First-principles data

Within LDA, orthorhombic BeCuHgS3 (space group No. 44) (remark: doubtful: it includes the strain energy of another functional's geometry) is found to have an E_form of -0.5 eV atom⁻¹.
tetragonal AgAu3In2Y2 (space group No. 115) was studied in PET-MAD-S 1.6 (machine-learned potential), where its E_form equals -0.7 eV atom⁻¹.
monoclinic AsCuO6Zn2 (space group No. 15) was studied in r²SCAN, where its E_form equals -1.3 eV atom⁻¹.
hexagonal ClSbSe (space group No. 186) was studied in LDA, where its E_form equals -0.6 eV atom⁻¹.
Within r²SCAN, rhombohedral RbS2Sc (space group No. 166) is found to have an E_form of -2.0 eV atom⁻¹.
cubic CaCu2La (space group No. 225) was studied in r²SCAN, where its E_form equals -0.1 eV atom⁻¹.
Within r²SCAN, a statistically disordered mixed crystal of Mn0.75Sc0.25Pd (space group No. 123) is found to have an E_form of -0.6 eV atom⁻¹.
PtAu2Zn3 (space group P4/mmm) was studied in r²SCAN, where its E_form equals -0.3 eV atom⁻¹.